DFT results

Q: What does HSE06 hybrid DFT give for a random alloy of Ba0.492Ca0.508O (space group Fm-3m)?
A: The calculated band gap is 3.90 eV.